DFT results

Ac2MgSb4 (space group P-4m2) was studied in r2SCAN+rVV10, where its cell volume V equals 229.2 Å³ and its number of atoms in the cell equals 7.
Pt5AlP (space group P4/mmm) was studied in PBEsol, where its unit cell volume equals 103.4 Å³, its number of formula units Z equals 1 and its volume per atom equals 14.77 Å³.